HSE06 predicts that the Br_S defect in ZrP2S6 (P42/m) (site 8k at 0.21 0.31 0.18) has a charge-state transition level (+/-) referenced to the VBM of 1.77 eV and a charge-state transition level (+/-) under the CBM of 0.73 eV. r2SCAN with HSE06 band edges gives a native vanadium interstitial in ε-silver vanadium oxide (C2/m) (remark: further charges may be stable) a charge-state transition level (5+/4+) referenced to the VBM of 1.21 eV and a charge-state transition level (4+/3+) referenced to the VBM of 1.45 eV. HSE06 gives the Si_P defect in Sr2GaSiP (P21/m) (remark: further charges may be stable) a charge-state transition level (+/0) referenced to the VBM of 0.33 eV and a charge-state transition level (+/0) under the CBM of 0.11 eV. r²SCAN gives Ca_Ga–Ti_Ga in beta-gallium oxide (C2/m) a charge-state transition level (+/0) referenced to the VBM of -0.09 eV. HSE06 gives the La_Zn defect in LaZn3As3 (Pnma) (site 4c at 0.05 0.25 0.77) (remark: further charges may be stable) a charge-state transition level (+/0) referenced to the VBM of 0.44 eV and a charge-state transition level (+/0) under the CBM of 0.00 eV. HSE06 predicts that the Li_Hg defect in ordered Mg0.5Hg0.5Se (P-4m2) has a charge-state transition level (+/-) referenced to the VBM of 0.38 eV and a charge-state transition level (+/-) under the CBM of 1.14 eV. HSE06 gives Ga on W's site in 2H-WS2 (P63/mmc) (remark: further charges may be stable) a charge-state transition level (0/-) referenced to the VBM of 0.50 eV. HSE06 predicts that the Ag_i defect in a-AlN (mean over sites) (remark: this method failed its lab check in oxides; a learned potential made the glass; often metastable) has a charge-state transition level (2+/+) referenced to the VBM of 0.14 eV and a charge-state transition level (2+/+) under the CBM of 3.38 eV. HSE06 gives Mg_Si–Li_i in alpha-quartz silica (P3221) a charge-state transition level (+/0) referenced to the VBM of 1.14 eV, a charge-state transition level (+/0) under the CBM of 6.64 eV, a charge-state transition level (0/-) referenced to the VBM of 2.00 eV and a charge-state transition level (0/-) under the CBM of 5.78 eV. HSE06 predicts that Mg on Lu's site in M'-LuTaO4 (P2/c) (remark: further charges may be stable) has a charge-state transition level (+/0) referenced to the VBM of 0.12 eV, a charge-state transition level (+/0) under the CBM of 5.63 eV, a charge-state transition level (0/-) referenced to the VBM of 0.64 eV and a charge-state transition level (0/-) under the CBM of 5.12 eV. HSE06 gives the P_S defect in α-terbium(III) sulfide (site 4c at 0.12 0.25 0.94) (remark: 4f levels left out) a charge-state transition level (+/-) referenced to the VBM of 1.20 eV and a charge-state transition level (+/-) under the CBM of 0.13 eV. HSE06 gives the Al_i defect in chalcopyrite Ga0.5Al0.5P a charge-state transition level (+/0) referenced to the VBM of 2.24 eV and a charge-state transition level (+/0) under the CBM of 0.05 eV.